Within HSE06, a random alloy of CuAlxIn1−xSe2 (x = 0.625) (space group I-42d, no. 122) is found to have a calculated E_g^SOC of 1.54 eV and a calculated bandgap bowing coefficient b of 0.59 eV. BaAu4Bi2 (space group I4/mmm, no. 139) was studied in HSE06, where its calculated E_g^SOC equals 0.00 eV.